Calculations on Cu2AuGe (Pmn21) with DFT (r2SCAN) yield a total magnetic moment of 0.00 μB/formula unit.